crystal	space group	theory	result	measured
PtAu(SO4)2	C2/m	r2SCAN meta-GGA	energy above hull (E_hull) 83 meV atom⁻¹; crystal binding energy relative to isolated atoms 4.02 eV per atom; crystal density 5.47 g cm⁻³; SOC-corrected formation energy -0.870 eV per atom	-
orthorhombic Rb2Li14Hf3O14	No. 71	r2SCAN meta-GGA	energy above hull (E_hull) 0.0 meV atom⁻¹; crystal binding energy relative to isolated atoms 5.01 eV per atom; crystal density 4.86 g cm⁻³; SOC-corrected formation energy -2.514 eV per atom	-
LiAcNpO5	C2/c	r2SCAN meta-GGA	energy above hull (E_hull) 0.0 meV atom⁻¹; crystal binding energy relative to isolated atoms 6.13 eV per atom; crystal density 7.56 g cm⁻³; SOC-corrected formation energy -3.207 eV per atom	-
TaPtGa	F-43m	r2SCAN meta-GGA	energy above hull (E_hull) 0.0 meV atom⁻¹; crystal binding energy relative to isolated atoms 6.18 eV per atom; crystal density 13.58 g cm⁻³; SOC-corrected formation energy -0.705 eV per atom	-
FePa6Cl15	I4/mmm	r²SCAN+U+rVV10	energy above hull (E_hull) 131 meV atom⁻¹; crystal density 5.05 g cm⁻³; SOC-corrected formation energy -1.779 eV per atom	-
Cs3(HSeO4)(SeO4)	P21/m	r2SCAN meta-GGA	energy above hull (E_hull) 0.0 meV atom⁻¹; crystal binding energy relative to isolated atoms 3.69 eV per atom; crystal density 4.17 g cm⁻³	-
monoclinic AcPuN3	No. 12	r2SCAN meta-GGA	energy above hull (E_hull) 0.0 meV atom⁻¹; crystal binding energy relative to isolated atoms 5.53 eV per atom; crystal density 10.93 g cm⁻³; SOC-corrected formation energy -1.378 eV per atom	-
triclinic C12H24Cl2CuN4O18Sr2	No. 2	r²SCAN+rVV10	energy above hull (E_hull) 131 meV atom⁻¹; crystal binding energy relative to isolated atoms 4.61 eV per atom; crystal density 2.15 g cm⁻³	-
orthorhombic MgSb2Se4	No. 36	r²SCAN+rVV10	energy above hull (E_hull) 0.0 meV atom⁻¹; crystal binding energy relative to isolated atoms 3.23 eV per atom; crystal density 5.14 g cm⁻³; SOC-corrected formation energy -0.623 eV per atom	-
tetragonal Sr2TeS	No. 123	r²SCAN+rVV10	energy above hull (E_hull) 106 meV atom⁻¹; crystal binding energy relative to isolated atoms 4.53 eV per atom; crystal density 4.29 g cm⁻³; SOC-corrected formation energy -2.154 eV per atom	-
triclinic Sr2B5O9(OH)·H2O	No. 1	r2SCAN meta-GGA	energy above hull (E_hull) 0.0 meV atom⁻¹; crystal binding energy relative to isolated atoms 5.98 eV per atom; crystal density 3.23 g cm⁻³	-
rhombohedral Y5Co19	No. 166	r2SCAN meta-GGA	energy above hull (E_hull) 33 meV atom⁻¹; crystal binding energy relative to isolated atoms 4.68 eV per atom; crystal density 7.60 g cm⁻³	-
rhombohedral Cs2K2BeAs2	No. 166	r²SCAN+rVV10	energy above hull (E_hull) 23 meV atom⁻¹; crystal binding energy relative to isolated atoms 2.46 eV per atom; crystal density 3.15 g cm⁻³	-
cubic AgNbO3	-	r2SCAN meta-GGA	energy above hull (E_hull) 45 meV atom⁻¹; crystal binding energy relative to isolated atoms 5.62 eV per atom; crystal density 6.65 g cm⁻³	AgNbO3 (perovskite type): density = 6.782 g/cm³ (X-ray cell volume)
triclinic C6H7CdI2NO	No. 2	r²SCAN+rVV10	energy above hull (E_hull) 239 meV atom⁻¹; crystal binding energy relative to isolated atoms 4.33 eV per atom; crystal density 2.97 g cm⁻³; SOC-corrected formation energy -0.193 eV per atom	-
tetragonal Na2MgGeS4	No. 82	r2SCAN meta-GGA	energy above hull (E_hull) 19 meV atom⁻¹; crystal binding energy relative to isolated atoms 3.60 eV per atom; crystal density 2.37 g cm⁻³	-